Computed values

## X1-Nd₂SiO₅, 300 K
r2SCAN results
median free path (heat carriers): 31 nm
median speed (heat carriers): 3.1 km/s
median lifetime (heat carriers): 8.9 ps

## K2ThSeS2 (C2/m), at 600 K
r2SCAN+rVV10 results
median free path (heat carriers): 9.8 nm
median speed (heat carriers): 1.9 km/s
median lifetime (heat carriers): 4.7 ps

## ilmenite-type ZnGeO3 (R-3), at 300 K
r2SCAN results
median free path (heat carriers): 44 nm
median speed (heat carriers): 3.7 km/s
median lifetime (heat carriers): 10 ps

## Ba3Cr2S6 (R-3c), at 300 K
r2SCAN results
median free path (heat carriers): 24 nm
median speed (heat carriers): 2.4 km/s
median lifetime (heat carriers): 9.5 ps

## Ba₂YAlO₅ (P2₁/c, no. 14), 600 K
r2SCAN results
median free path (heat carriers): 8.9 nm
median speed (heat carriers): 2.6 km/s
median lifetime (heat carriers): 3.6 ps

## TeO₃ (P6₃22, no. 182), 300 K
r2SCAN results
median free path (heat carriers): 120 nm
median speed (heat carriers): 3.8 km/s
median lifetime (heat carriers): 26 ps

## Cu2ScInO4 (P-3m1), at 300 K
r2SCAN results
median free path (heat carriers): 160 nm
median speed (heat carriers): 3.1 km/s
median lifetime (heat carriers): 44 ps

## Ag2MnSnTe4 (I-42m), at 300 K
r2SCAN+rVV10 results
median free path (heat carriers): 27 nm
median speed (heat carriers): 1.4 km/s
median lifetime (heat carriers): 15 ps

## zinc-blende BePo (F4̄3m, no. 216), 300 K
r2SCAN results
median free path (heat carriers): 150 nm
median speed (heat carriers): 1.8 km/s
median lifetime (heat carriers): 96 ps

## CrVO₃ (R3̄, no. 148), 600 K
r2SCAN+U results
median free path (heat carriers): 24 nm
median speed (heat carriers): 4.3 km/s
median lifetime (heat carriers): 4.9 ps

## Ca₂(PO₄)Cl (Pbcm, no. 57), 300 K
r2SCAN results
median free path (heat carriers): 8.9 nm
median speed (heat carriers): 2.8 km/s
median lifetime (heat carriers): 3.1 ps

## TmPO4 (I41/amd), at 600 K
r2SCAN results
median free path (heat carriers): 35 nm
median speed (heat carriers): 3.4 km/s
median lifetime (heat carriers): 11 ps

## AgAuGa₂O₄ (P6̄m2, no. 187), 600 K
r2SCAN results
median free path (heat carriers): 18 nm
median speed (heat carriers): 3.0 km/s
median lifetime (heat carriers): 6.2 ps

## Th3Bi4 (I-43d), at 300 K
r2SCAN+rVV10 results
median free path (heat carriers): 20 nm
median speed (heat carriers): 1.6 km/s
median lifetime (heat carriers): 15 ps

## Ba₃AlN₃ (P6₃/m, no. 176), 600 K
r2SCAN results
median free path (heat carriers): 11 nm
median speed (heat carriers): 1.9 km/s
median lifetime (heat carriers): 6.0 ps

## LaHfTaO₆ (P3̄1c, no. 163), 300 K
r2SCAN results
median free path (heat carriers): 21 nm
median speed (heat carriers): 2.4 km/s
median lifetime (heat carriers): 8.7 ps

## RbBiTe₂ (R3̄m, no. 166), 300 K
r2SCAN+rVV10 results
median free path (heat carriers): 9.4 nm
median speed (heat carriers): 1.4 km/s
median lifetime (heat carriers): 7.0 ps

## monoclinic InSe (C2/m, no. 12), 600 K
r2SCAN+rVV10 results
median free path (heat carriers): 19 nm
median speed (heat carriers): 1.8 km/s
median lifetime (heat carriers): 9.7 ps

## BaMo2(P2O7)2 (C2/c), at 300 K
r2SCAN+U results
median free path (heat carriers): 7.2 nm
median speed (heat carriers): 2.4 km/s
median lifetime (heat carriers): 2.8 ps

## La₂SeSF₂ (P4mm, no. 99), 600 K
r2SCAN results
median free path (heat carriers): 9.6 nm
median speed (heat carriers): 2.5 km/s
median lifetime (heat carriers): 3.5 ps

## La2MgHfO6 (P21/c), at 300 K
r2SCAN results
median free path (heat carriers): 59 nm
median speed (heat carriers): 3.0 km/s
median lifetime (heat carriers): 16 ps